Calculations on RuBC (Pmm2) (1/1 SL) with DFT-r2SCAN yield a mean distance from C to its 3 nearest neighbours of 1.570 Å.